RuPt7 [Fm-3m] | HSE06 | unit cell volume (Z = 4) 476.8 Å³ | volume per atom 14.90 Å³
AlN [F-43m] | PET-MAD-S 1.6 (machine-learned potential) | unit-cell volume (Z = 4) 83.51 Å³
Rb2Mg2SbBi [P4mm] | PBE+D3(BJ) | cell volume V 204.0 Å³ | number of atoms in the cell 6
RaZrO3 [Pm-3m] | r²SCAN | unit cell volume (Z = 1) 76.50 Å³
Ta6PdPt [Pm-3] | mBEEF | unit-cell volume (8 atoms) 133.2 Å³
BaGa3Al4 [P4/mmm] | HSE12 | unit-cell volume 168.6 Å³ | number of atoms in the cell 8
SrNi2Ga2 [I4/mmm] | r²SCAN | unit cell volume 181.7 Å³ | number of formula units Z 2
K2Cu2ZrS4 [C2/m] | r2SCAN+rVV10 | unit cell volume 366.5 Å³ | number of atoms in the cell 18
Pt2GeO6 [C2/m] | r2SCAN+rVV10 | unit cell volume 205.8 Å³ | number of atoms in the cell 18
Mo4C3 [P-6m2] | r²SCAN | cell volume 80.85 Å³ | number of atoms in the cell 7
Ba2TcO4 [I4/mmm] | MACE-MPA-0 (machine-learned potential) | unit cell volume (Z = 2) 220.8 Å³
Ti3Co2Ir3 [P-62m] | HISS | unit cell volume 106.9 Å³ | number of formula units Z 1
Ru4Pt2NiAl7 [P4mm] | PET-OMat-S (machine-learned potential) | unit cell volume (Z = 1) 190.8 Å³
Ag4InGaB2S8 [C2] | PBEsol | unit cell volume 604.5 Å³ | number of formula units Z 2 | volume per atom 18.89 Å³
NaLiCuPS4 [I-4] | LDA | unit cell volume (Z = 2) 295.1 Å³
RbNaZnS2 [C2/c] | PET-OMat-S (machine-learned potential) | unit cell volume (20 atoms) 524.0 Å³
MgZr3Bi2 [P4/nmm] | r2SCAN+rVV10 | volume of the unit cell 287.4 Å³ | number of formula units Z 2 | volume per atom 23.95 Å³
LiMnBi [P4/nmm] | MACE-MPA-0 (machine-learned potential) (remark: not the ground state) | cell volume (Z = 2) 144.6 Å³
Nb5Ni4P4 [I4/m] | r2SCAN+rVV10 | cell volume V 343.7 Å³ | number of formula units Z 2
Sc6Sn2N [Fm-3m] | LAK | conventional cell volume (36 atoms) 749.2 Å³ | volume per atom 20.81 Å³
Cd4Se2STe [Pm] | LDA | unit-cell volume 224.7 Å³ | number of atoms in the cell 8
cubic NaCaF3 | PBEsol | conventional cell volume 83.51 Å³ | number of formula units Z 1
LaY3Zn3Ga [R3m] | PET-OMat-S (machine-learned potential) | conventional cell volume (hexagonal axes) 573.1 Å³ | number of atoms in the cell 24
Sc2NbB6 [P6/mmm] | OFR2 | volume of the unit cell (9 atoms) 86.33 Å³ | volume per atom 9.592 Å³